First-principles data

r²SCAN run on CuO4Pt in No. 14 finished: magnetic moment = 0.2 μB per atom
r2SCAN+rVV10 run on PdV2Te4 in I41/amd finished: magnetic moment = 0.0 μB per atom
r²SCAN run on ScSiV in No. 129 finished: magnetic moment = 0.2 μB per atom
r²SCAN run on Y2Cu2Sn in Immm finished: magnetic moment = 0.2 μB per atom
r²SCAN run on zircon-type LuO4P finished: magnetic moment = 0.0 μB per atom
r²SCAN run on FeGaRhTi in No. 216 finished: magnetic moment = 0.0 μB per atom
r²SCAN run on C2Mn5Mo in No. 65 finished: magnetic moment = 1.1 μB per atom
r2SCAN+rVV10 run on CsGePuSe3 in No. 11 finished: magnetic moment = 0.8 μB per atom
r2SCAN+U run on Mn4O9Sb2 in No. 165 finished: magnetic moment = 0.0 μB per atom
optB88-vdW run on Br2FHKV in No. 47, on the lattice of KVHFCl2 finished: magnetic moment = 0.3 μB per atom
r²SCAN run on Al2Ge2SrZn2 in No. 164 finished: magnetic moment = 0.0 μB per atom
r²SCAN run on Se2Te2V3 in No. 12 finished: magnetic moment = 0.0 μB per atom